Computed values

## CaPtBe intermetallic (P63/mmc)
DFT (r2SCAN) results
unit-cell volume: 112.5 Å³
number of atoms in the cell: 6

## indium tantalate (Cmmm)
DFT (r2SCAN) results
unit-cell volume: 148.2 Å³
number of formula units Z: 2

## Cd4OF6 (P-42m)
DFT (r2SCAN) results
unit-cell volume: 154.4 Å³
number of atoms in the cell: 11
volume per atom: 14.04 Å³

## disilyl telluride (Pnn2)
r2SCAN+D4 results
unit-cell volume: 305.5 Å³
number of atoms in the cell: 18

## magnesium cobalt antimonide (MgCoSb6) (Pn-3)
r2SCAN+rVV10 results
unit-cell volume: 850.6 Å³
number of formula units Z: 4
volume per atom: 26.58 Å³

## tantalum tin selenide (TaSnSe4) (C2/m)
rVV10 results
unit-cell volume: 309.8 Å³
number of atoms in the cell: 12

## Ga4Al2PSb3As2 (P1)
DFT (PBEsol) results
unit-cell volume: 301.7 Å³
number of atoms in the cell: 12

## Ca2Mg intermetallic (Fddd)
DFT (r2SCAN) results
unit-cell volume (48 atoms): 1757 Å³

## RuIn2 intermetallic (Fddd)
DFT (PBEsol) results
unit-cell volume: 431.7 Å³
number of atoms in the cell: 24

## Au5Ag6In3 (P3m1)
PET-OMat-S (machine-learned potential) results
unit-cell volume (14 atoms): 269.3 Å³
volume per atom: 19.24 Å³

## CsLiTeI6 (P312)
r2SCAN+rVV10 results
unit-cell volume (9 atoms): 423.7 Å³

## titanium cobalt silicide (TiCoSi) (P-62m)
SCAN+rVV10 results
unit-cell volume: 113.1 Å³
number of atoms in the cell: 9

## Ga6PNAs4 (Cm)
GFN1-xTB (tight binding) results
unit-cell volume (Z = 2): 520.4 Å³

## europium nickel arsenide (EuNi2As2) (I4/mmm)
MACE-MPA-0 (machine-learned potential) results
unit-cell volume: 169.7 Å³
number of formula units Z: 2
volume per atom: 16.97 Å³

## lithium niobium oxide (Li5NbO5) (C2/m)
r2SCAN+rVV10 results
unit-cell volume (Z = 2): 210.8 Å³

## Pb2MgSSe2 (Imm2)
DFT (LDA) results
unit-cell volume (12 atoms): 288.8 Å³

## copper cobaltite spinel
PET-OMat-S (machine-learned potential) results
unit-cell volume: 534.3 Å³
number of atoms in the cell: 56
volume per atom: 9.541 Å³

## Ni2PSe (P-6m2)
DFT (PBE) results
unit-cell volume: 56.52 Å³
number of formula units Z: 1

## tantalum molybdenum oxide (TaMoO4) (P21/c)
MACE-MPA-0 (machine-learned potential) results
unit-cell volume (12 atoms): 136.8 Å³

## V2Nb2CN3 (P3m1)
DFT (PBEsol) results
unit-cell volume: 76.30 Å³
number of formula units Z: 1

## magnesium copper titanium oxide (MgCu2TiO4) (P-6m2)
DFT (PBE) results
unit-cell volume (8 atoms): 92.89 Å³
volume per atom: 11.61 Å³

## NbOIBrCl (C2)
r2SCAN+rVV10 results
unit-cell volume: 545.2 Å³
number of atoms in the cell: 20
volume per atom: 27.26 Å³

## 1T-niobium ditelluride
rVV10 results
unit-cell volume (Z = 1): 83.86 Å³
volume per atom: 27.95 Å³

## barium iron silicide (BaFeSi) (Cmcm)
r2SCAN+rVV10 results
unit-cell volume: 337.7 Å³
number of formula units Z: 4